compound, space group, functional, result
ThTl2PbPo4, "P2/m, #10", r2SCAN+rVV10, volume of the unit cell 305.7 Å³; number of atoms in the cell 8; volume per atom 38.21 Å³
B1 silicon carbide, -, PET-MAD-S 1.6 (machine-learned potential), unit cell volume (8 atoms) 65.65 Å³; volume per atom 8.206 Å³
YTiRuO6, "P-31c, #163", r2SCAN meta-GGA, unit-cell volume (Z = 2) 218.9 Å³; volume per atom 12.16 Å³
Ba2GeAs2, "P21/c, #14", r2SCAN+rVV10, unit cell volume 624.0 Å³; number of formula units Z 4; volume per atom 31.20 Å³
Ba2Ag2SeTeF2, "P4mm, #99", PET-MAD-S 1.6+D3(BJ) (machine-learned potential), cell volume V (8 atoms) 186.5 Å³
CsBaPO4, P21/m, r2SCAN meta-GGA, unit cell volume (Z = 2) 285.2 Å³
NaHg2, "Fd-3m, #227", SevenNet-0 (machine-learned potential), cell volume 658.2 Å³; number of formula units Z 8; volume per atom 27.43 Å³
Sc5Co4Ga, P4/mmm, DFT (PBEsol), unit cell volume 152.8 Å³; number of formula units Z 1